Calculations on Sc3MgFe8 (R3m, rhombohedral) with DFT-r2SCAN yield a local magnetic moment on Mg of -0.19 μB.

With DFT-r2SCAN, we obtain for ZnNiCr4Se8 (F-43m, cubic) a local magnetic moment on Ni of -1.31 μB and a local magnetic moment on Cr of 2.87 μB.

With DFT-r2SCAN, we obtain for Ru7IrO16 (Immm, orthorhombic) a local magnetic moment on Ir of -0.21 μB.

With DFT-r2SCAN, we obtain for FeNiPt (Cc) a local magnetic moment on Fe of 3.25 μB, a local magnetic moment on Ni of 0.74 μB and a local magnetic moment on Pt of 0.36 μB.

Calculations on TaCo2Ni (I-4m2, tetragonal) with DFT-r2SCAN yield a local magnetic moment on Ta of -0.24 μB and a local magnetic moment on Ni of 0.06 μB.

Calculations on C10H10Br2Cl4CuN2 (P-1) with r²SCAN+rVV10 yield a local magnetic moment on Cu of 0.57 μB.

With r²SCAN+U+rVV10, we obtain for VN2F4 (P2/m, monoclinic) a local magnetic moment on V of 0.77 μB.

With DFT-r2SCAN, we obtain for Cu2MnCr3Se8 (R-3m) a local magnetic moment on Cu of -0.16 μB, a local magnetic moment on Mn of 3.51 μB and a local magnetic moment on Cr of 2.87 μB.